Computed values

rVV10 gives monoclinic Li₂HgSiSe₃Te [Cc, No. 9] (remark: doubtful: it includes the strain energy of another functional's geometry) an energy relative to the Cm order of 4.862 meV/atom. r2SCAN gives Th2PaS3 [P-3m1] a nearest neighbours (Pa–S) of 2.77 Å and a nearest neighbours (Th–S) of 2.85 Å.